Calculated properties

compound; space group; theory; remark; total spin moment [μB per formula unit]
orthorhombic VNb2WSe8; Pmm2, No. 25; rVV10; "doubtful; another spin order may be lower"; 1.86
orthorhombic CsGd2CuTeS3; Cmcm, No. 63; r2SCAN+rVV10; -; 0.00
tetragonal La2Rh4FeSb3; P-4m2, No. 115; GGA-PBEsol; another spin order may be lower; 3.05
monoclinic CrMoO4; Pm, No. 6; r2SCAN+U; the magnetic order is undecided; 4.00
orthorhombic SrCa2Al2Ge2; Immm, No. 71; r2SCAN meta-GGA; -; 0.00
tetragonal BaLaMgFeO5; P4mm, No. 99; HSE06 hybrid DFT; -; 0.00
rhombohedral PdHf8Ge3AsTe8; R-3m, No. 166; r2SCAN meta-GGA; -; 0.00
monoclinic Sc3O4; Cc, No. 9; r2SCAN meta-GGA; -; 0.00
tetragonal MgHgCd2Se4; I-42m, No. 121; r2SCAN+rVV10; -; 0.00
Li2ThN2; P-3m1; r2SCAN+D4; -; 0.00
tetragonal V3CrFe2; P4/mmm, No. 123; r2SCAN meta-GGA; -; 1.4
cubic RuNi2Al; Fm-3m, No. 225; DFT-LDA; another spin order may be lower; 0.94
rhombohedral Eu7Er8TaTe16; R-3m, No. 166; r2SCAN+rVV10; 4f moments left out; 8.49
monoclinic Cd2ZnS3; Cc, No. 9; r2SCAN+rVV10; -; 0.00
monoclinic CaAlSiO4F; C2/c, No. 15; r2SCAN meta-GGA; -; 0.00
rhombohedral Zn2Al3MnS8; R-3m, No. 166; BLYP; -; 3.99